Computed values

W2S5O [C2/m] by HSE06 (remark: doubtful: it relaxed to a cell whose proportions differ from the given one's by over 8%) => unit cell volume (Z = 2) 462.2 Å³
Hg2Zn3Se2STe2 [Cm] by HSE06 => volume of the unit cell 539.9 Å³, number of formula units Z 2
GaAs [P6$_{3}$/mmc, no. 194] by PET-OMat-S (machine-learned potential) => unit cell volume 78.73 Å³, number of atoms in the cell 4, volume per atom 19.68 Å³
scheelite-type SmAsO$_{4}$ by r2SCAN => unit cell volume 294.7 Å³, number of formula units Z 4, volume per atom 12.28 Å³
KRbTe [P4/nmm, no. 129] by HSE06+D3 => volume of the unit cell (6 atoms) 243.5 Å³
MoVNaO$_{6}$ [P1, no. 1] by r2SCAN => volume of the unit cell 110.3 Å³, number of atoms in the cell 9, volume per atom 12.26 Å³
Ga$_{4}$ZnBe$_{3}$As$_{4}$Te$_{4}$ [P222$_{1}$, no. 17] by r2SCAN+rVV10 => unit cell volume (Z = 2) 741.8 Å³, volume per atom 23.18 Å³
AlYIn [P$\bar{6}$2m, no. 189] by PET-MAD-S 1.6 (machine-learned potential) => unit cell volume (9 atoms) 210.1 Å³, volume per atom 23.34 Å³
ZnSnSi$_{2}$O$_{6}$ [C2/c, no. 15] by PBEsol => cell volume (40 atoms) 535.8 Å³, volume per atom 13.40 Å³
Sc3Co2Si3 [Cmcm] by PBE => unit-cell volume (32 atoms) 500.8 Å³
V2Sn [I4/mmm] by PBEsol => unit cell volume 92.29 Å³, number of formula units Z 2
Au$_{3}$Ag$_{2}$Ca [R3m, no. 160] by PBEsol => cell volume V (hexagonal axes) 346.2 Å³, number of formula units Z 3, volume per atom 19.23 Å³
Li5CuAs2 [P-6m2] by r2SCAN+rVV10 => volume of the unit cell (8 atoms) 120.5 Å³, volume per atom 15.06 Å³
monoclinic V$_{6}$C$_{5}$ [C2/m, no. 12] by r2SCAN => unit-cell volume (Z = 2) 213.2 Å³
Cu$_{2}$Cs$_{3}$I$_{5}$ [Pnma, no. 62] by revPBE (remark: it relaxed far from the starting structure) => unit cell volume (40 atoms) 2076 Å³
MnP-type WP [Pnma, no. 62] by r2SCAN => cell volume V (Z = 4) 116.4 Å³